crystal & space group & system & theory & remark & result \\
\hline
magnesium orthogermanate (Mg₂GeO₄) & #74 & V_O, Wyckoff site 8i, x = 0.22, y = 0.25, z = 0.0 & HSE06 hybrid DFT & further charges may be stable & trap level Et − Ev (2+/0) 3.23 eV; trap depth Ec − Et (2+/0) 1.70 eV \\
IGZO (InGaZnO₄) & #10 & (V_Ga–W_In) defect complex, ordered alloy structure & HSE06 hybrid DFT & W_In–v_Ga can rearrange into a lower defect & trap level Et − Ev (2+/+) 0.66 eV; trap depth Ec − Et (2+/+) 2.32 eV \\
cubic indium phosphide & #216 & Ga_P & r2SCAN meta-GGA & - & trap level Et − Ev (0/−) 0.54 eV; trap level Et − Ev (−/2−) 0.85 eV \\
Ti₄Ag₂O₉ & #12 & Nb_Ti, Wyckoff site 4i, x = 0.39, y = 0, z = 0.14 & HSE06 hybrid DFT & further charges may be stable & trap level Et − Ev (+/0) 2.59 eV; trap depth Ec − Et (+/0) 0.58 eV \\
Bi₂MgBa₂ & #36 & Al_Mg & r2SCAN+rVV10 with HSE06 band edges & - & trap level Et − Ev (+/0) 0.94 eV; trap depth Ec − Et (+/0) 0.01 eV \\
Ga₂BaSi₂O₈ & #15 & K_Ba & DD-RSH-CAM & further charges may be stable & trap level Et − Ev (0/−) 2.40 eV; trap depth Ec − Et (0/−) 6.20 eV \\
silver thioarsenate (Ag₃AsS₄) & #31 & Cl_S, 4b position, fractional coordinates 0.23, 0.66, 0.58 & r2SCAN with HSE06 band edges & - & trap level Et − Ev (+/0) 0.81 eV; trap depth Ec − Et (+/0) 0.75 eV; trap level Et − Ev (0/−) 0.87 eV; trap depth Ec − Et (0/−) 0.69 eV \\
BaSi₇P₁₀ & #1 & Mn_Si, site 1a: 0.41 0.3 0.74 & r2SCAN with HSE06 band edges & further charges may be stable & trap level Et − Ev (2+/−) 0.42 eV; trap depth Ec − Et (2+/−) 0.96 eV; trap level Et − Ev (−/2−) 1.30 eV; trap depth Ec − Et (−/2−) 0.08 eV \\
Sr₃Ba₃Sb₂N₂ & #194 & Sb_N & HSE06 hybrid DFT & - & trap level Et − Ev (2+/0) 0.28 eV; trap depth Ec − Et (2+/0) 1.07 eV \\
tetragonal barium titanate & - & S_O, 1b position, fractional coordinates 0.5, 0.5, 0.04 & DD-RSH-CAM & By its imaginary polar vibration the perfect crystal would distort at 0 K, and these numbers are for the undistorted form & trap level Et − Ev (2+/0) 1.91 eV; trap depth Ec − Et (2+/0) 2.43 eV \\
ZnAgPS₄ & #33 & Sᵢ & r2SCAN with HSE06 band edges & - & trap level Et − Ev (0/2−) 2.62 eV; trap depth Ec − Et (0/2−) 0.78 eV \\
La4Si2O7Se3 & I41/amd & Zr on La's site, site 16h at 0 0.01 0.33 & HSE06 hybrid DFT & - & trap level Et − Ev (−/2−) 3.25 eV; trap depth Ec − Et (−/2−) 0.08 eV \\
SnMg₄Se₆ & #9 & Sn_Mg, site 4a: 0.13 0.1 0.79 & r2SCAN+rVV10 with HSE06 band edges & further charges may be stable & trap level Et − Ev (2+/+) 0.77 eV; trap depth Ec − Et (2+/+) 1.92 eV; trap level Et − Ev (+/0) 1.05 eV; trap depth Ec − Et (+/0) 1.63 eV \\
scandium oxychloride (ScOCl) & #59 & Mg_Sc & r2SCAN+rVV10 with HSE06 band edges & further charges may be stable & trap level Et − Ev (0/−) 1.28 eV; trap depth Ec − Et (0/−) 4.72 eV \\
C₂₂H₈F₈ & #2 & V_C, Wyckoff site 2i, x = 0.37, y = 0.57, z = 0.68 & r2SCAN+rVV10 with HSE06 band edges & - & trap level Et − Ev (0/−) 2.79 eV; trap depth Ec − Et (0/−) 0.64 eV; trap level Et − Ev (−/2−) 3.41 eV; trap depth Ec − Et (−/2−) 0.02 eV \\
cotunnite-type calcium hydride & #62 & Li_Ca & r2SCAN with HSE06 band edges & - & trap level Et − Ev (+/−) 1.60 eV; trap depth Ec − Et (+/−) 2.46 eV \\
Ca₂Sb₂S₅ & #14 & Ca_Sb, crystallographic site 4e, x/a = 0.38, y/b = 0.66, z/c = 0.95 & HSE06 hybrid DFT & - & trap level Et − Ev (+/−) 0.51 eV; trap depth Ec − Et (+/−) 1.63 eV \\
SnSr₂ & #62 & V_Sr, 4c position, (x, y, z) = (0.02, 0.25, 0.18) & HSE06 hybrid DFT & - & trap level Et − Ev (0/−) 0.01 eV; trap depth Ec − Et (0/−) 0.58 eV; trap level Et − Ev (−/2−) 0.04 eV; trap depth Ec − Et (−/2−) 0.55 eV \\
Y4GeTe4 & C2/m & interstitial H & r2SCAN+rVV10 with HSE06 band edges & - & trap level Et − Ev (+/0) 0.17 eV; trap depth Ec − Et (+/0) 0.01 eV \\
CdInPSe & R3m & interstitial H & r2SCAN+rVV10 with HSE06 band edges & - & trap level Et − Ev (+/0) 1.35 eV; trap depth Ec − Et (+/0) 0.01 eV \\
sphalerite zinc selenide & - & (Hᵢ–In_Zn) defect complex & r2SCAN meta-GGA & - & trap level Et − Ev (2+/0) 0.68 eV \\
zircon-type YAsO4 & I41/amd & interstitial As & DD-RSH-CAM & - & trap level Et − Ev (+/0) 5.32 eV; trap depth Ec − Et (+/0) 2.83 eV; trap level Et − Ev (0/−) 6.24 eV; trap depth Ec − Et (0/−) 1.91 eV; trap level Et − Ev (−/3−) 6.61 eV; trap depth Ec − Et (−/3−) 1.54 eV \\
barium magnesium carbonate (BaMg(CO₃)₂) & #167 & Cl_O & HSE06 hybrid DFT & further charges may be stable & trap level Et − Ev (+/−) 3.52 eV; trap depth Ec − Et (+/−) 2.75 eV \\
Sn₂Be₂As₃P & #5 & V_Be & HSE06 hybrid DFT & - & trap level Et − Ev (2+/+) 0.42 eV; trap depth Ec − Et (2+/+) 0.95 eV; trap level Et − Ev (−/2−) 0.50 eV; trap depth Ec − Et (−/2−) 0.87 eV \\